Simulation summary

Within r2SCAN+rVV10, AuTlCl2 (R-3m, #166) is found to have a valence-band separation Ev1 − Ev2 of 0.27 eV.
ThHTeI (R3m, #160) was studied in r2SCAN+rVV10, where its valence-band separation Ev1 − Ev2 equals 0.32 eV.
AuYCaTe3 (Pnma, #62) was studied in r2SCAN+rVV10, where its valence-band separation Ev1 − Ev2 equals 0.00 eV.
Within r2SCAN+rVV10, LiN2H6Cl (C2/c, #15) is found to have a valence-band separation Ev1 − Ev2 of 0.00 eV.
InNbCl6 (C2/m) was studied in r2SCAN+rVV10, where its valence-band separation Ev1 − Ev2 equals 0.67 eV.
Within r2SCAN, Cs3Cd2SnF9 (P-3m1) is found to have a valence-band separation Ev1 − Ev2 of 2.64 eV.
Li4DyEr3S8 (R-3m) was studied in r2SCAN, where its valence-band separation Ev1 − Ev2 equals 0.04 eV.
YOAt (P4/nmm, #129) was studied in r2SCAN+rVV10, where its valence-band separation Ev1 − Ev2 equals 0.00 eV.
HgMgS2 (R3m, #160) was studied in r2SCAN, where its valence-band separation Ev1 − Ev2 equals 0.00 eV.
Zn3CdS4 (P-43m, #215) was studied in r2SCAN, where its valence-band separation Ev1 − Ev2 equals 0.00 eV.
C4H10INO (P21/c) was studied in r2SCAN+rVV10, where its valence-band separation Ev1 − Ev2 equals 0.00 eV.
Within r2SCAN, Pb2Ir2O7 (Fd-3m) is found to have a valence-band separation Ev1 − Ev2 of 0.00 eV.